First-principles data

crystal  method  separation between the metal and substrate slabs [Å]
interface between iridium (111) and disilicon dinitride oxide (010)  r²SCAN+rVV10  1.78